Simulation summary

HfSnGe$_{2}$ (space group No. 160) by PET-OMat-S (machine-learned potential) → conventional cell volume (hexagonal axes) 354.8 Å³, number of atoms in the cell 12
Al6Ag6WMoTi2 (space group Fmmm) by EAM (force field) → unit cell volume 1100 Å³, number of formula units Z 4
TaWSi (space group P-62m) by r²SCAN-L → conventional cell volume 138.3 Å³, number of atoms in the cell 9
AlRh$_{5}$ (space group No. 123) by LDA → unit cell volume 79.07 Å³, number of atoms in the cell 6
BiHg$_{3}$ClI$_{2}$ (space group No. 6) by PBEsol → conventional cell volume (Z = 1) 255.3 Å³
Bi (space group No. 194) by MACE-MPA-0 (machine-learned potential) → unit-cell volume (2 atoms) 63.33 Å³, volume per atom 31.67 Å³
Ni (space group Fm-3m) by PBEsol → unit cell volume (4 atoms) 41.47 Å³
In2TaO5 (space group Pc) by r²SCAN → conventional cell volume (64 atoms) 877.4 Å³
orthorhombic tridymite (SiO2) (space group C2221) by MACE-MPA-0 (machine-learned potential) → unit-cell volume 379.2 Å³, number of formula units Z 8
Mo$_{5}$Ge$_{3}$ (space group No. 193) by PBEsol → volume of the conventional unit cell 239.8 Å³, number of formula units Z 2
Ir$_{2}$NbAlCa (space group No. 119) by vdW-DF-C09 → unit cell volume 190.5 Å³, number of formula units Z 2
NaSr4GaAs2Te3 (space group P21/c) by r²SCANh → unit cell volume (44 atoms) 1402 Å³
gray As by PET-OMAD-S+D3(BJ) (machine-learned potential) (remark: doubtful: it relaxed to a cell whose proportions differ from the given one's by over 8%) → unit-cell volume (hexagonal axes) 118.1 Å³, number of atoms in the cell 6
Mn2NF (space group C2/m) by r²SCAN → unit cell volume 187.0 Å³, number of formula units Z 4, volume per atom 11.69 Å³
AlGa$_{2}$BSb$_{4}$ (space group No. 156) by r²SCAN+SOC → unit cell volume 210.2 Å³, number of formula units Z 1
CuZrGe (space group No. 129) by PBEsol → unit cell volume (Z = 2) 95.73 Å³